DFT results

Zr2Cu2Be15 (R-3m); r2SCAN; shear modulus of elasticity: 130 GPa; elastic modulus: 296 GPa
monoclinic S2Sb2Se (C2/m, No. 12); r²SCAN+rVV10; electron effective mass m*: 0.37 m₀
SmPdSb2 (P4/nmm); r2SCAN; bulk modulus B0: 73 GPa
orthorhombic CrIr6W5 (Immm, No. 71); r2SCAN; net magnetization: 0.00 μ_B/atom
tetragonal S2Si (I-42d, No. 122); r2SCAN; net magnetization: 0.00 μ_B/atom
PbCdSn2Se4 (Pm), neutral Sn vacancy (site 1 of 2), 32-atom cell, from the pure elements; HSE06 (remark: doubtful: it includes the strain energy of another functional's geometry); E_f: 0.36 eV
monoclinic Br6PaSr (C2/c, No. 15); r²SCAN+rVV10; convex hull distance ΔE_hull: 29 meV per atom; atomization energy per atom: 4.15 eV/atom; crystal density: 4.34 g/cm³; ΔEf with SOC: -1.931 eV/atom
HgTeO3 (P-1); r²SCAN shifted to the HSE06 gap; refractive index n (λ → ∞): 2.15; electronic part of the relative permittivity (εel): 4.62; refractive index n (λ = 589 nm): 2.23; long-wavelength birefringence: 0.046; double refraction for 589 nm light: 0.047; reciprocal dispersive power: 20
orthorhombic Co5MoTiW (Amm2, No. 38); PBEsol; density of states N(E) averaged over approximately EF ± 0.2 eV: 1.047 states/eV per atom; spin polarisation near the Fermi level: 9.24 %; shear modulus (VRH average): 78.73 GPa; VRH-averaged elastic modulus E: 214.3 GPa; maximum site-projected spin moment: 0.348 μ_B; ν_VRH: 0.361
orthorhombic Ir2Nb3Rh3 (Pmmm, No. 47); r2SCAN; Nb 4d PDOS at EF (states/eV/Nb atom): 1.01; Rh 4d PDOS at EF (states/eV/Rh atom): 0.55; Ir 5d PDOS at EF (states/eV/Ir atom): 0.45
monoclinic CaCuTe3Y (P2_1/m, No. 11); r²SCAN+rVV10; heat of formation: -1.34 eV/atom
FeB-type SiTi, +1.6% biaxial strain in the (100) plane, other dimensions held; PET-MAD-S 1.6 (machine-learned potential); lowest optical phonon frequency at Γ (imaginary shown as negative): 158.3 cm⁻¹